{"formula": "Sn5Te6", "sg": "R-3m", "xc": "r2SCAN+rVV10", "occupied Te 5p band centre relative to E_F [eV]": -2.79}